Simulation summary

Crystal & Space group & Theory & Result \\
\hline
Gd₃In intermetallic & Pm-3m & PBE & conventional cell volume 117.7 Å³; number of atoms in the cell 4 \\
CePdGe2 & Cmcm & r2SCAN & cell volume V (Z = 4) 331.2 Å³ \\
scandium oxide (Sc₄O₃) & Cmmm & PBEsol & volume of the unit cell 174.4 Å³; number of atoms in the cell 14 \\
Zn₂InSn₂ intermetallic & I4/mmm & PET-OMAD-S (machine-learned potential) & unit cell volume 226.5 Å³; number of formula units Z 2; volume per atom 22.65 Å³ \\
Zn₃STe₂ & P6₃mc & LDA & unit-cell volume (12 atoms) 290.7 Å³ \\
ordered BiSbS₁.₅Te₁.₅ & Cm & PET-MAD-S 1.6+D3(BJ) (machine-learned potential) & unit cell volume (20 atoms) 590.9 Å³ \\
Ga₈O₅(BO₄)(BO₃)₃ & Cm & r2SCAN & unit cell volume (60 atoms) 678.0 Å³ \\
Sn₄ZrS₉Te & P3m1 & BEEF-vdW & cell volume V 394.6 Å³; number of atoms in the cell 15; volume per atom 26.30 Å³ \\
Cd₂MgSe₂Te & P3m1 & MACE-MPA-0 (machine-learned potential) & volume of the unit cell (Z = 1) 189.7 Å³; volume per atom 31.61 Å³ \\
TaWMo intermetallic & Fmm2 & LDA & conventional cell volume 190.5 Å³; number of formula units Z 4; volume per atom 15.88 Å³ \\
indium iridium oxide (In₂IrO₅) & P2/m & r2SCAN & unit cell volume (32 atoms) 422.1 Å³; volume per atom 13.19 Å³ \\
Tl₂GeF₆ (thallium hexafluorogermanate) & Fm-3m & r2SCAN & unit cell volume 619.2 Å³; number of atoms in the cell 36 \\